{"compound": "Sn2S2SeTe", "space_group": "P3m1, trigonal", "method": "PBE+D3(BJ)", "unit cell volume (6 atoms) [Å³]": 151.2}
{"compound": "MnFeB", "space_group": "C2/m, monoclinic", "method": "DFT (r2SCAN)", "conventional cell volume (Z = 4) [Å³]": 113.2}
{"compound": "Pb5Ti5O14", "space_group": "P1, triclinic", "method": "DFT (r2SCAN)", "cell volume (Z = 1) [Å³]": 336.5, "volume per atom [Å³]": 14.02}
{"compound": "RbSiH3", "space_group": "P21/m", "method": "WC", "unit cell volume [Å³]": 169.9, "number of atoms in the cell": 10, "volume per atom [Å³]": 16.99}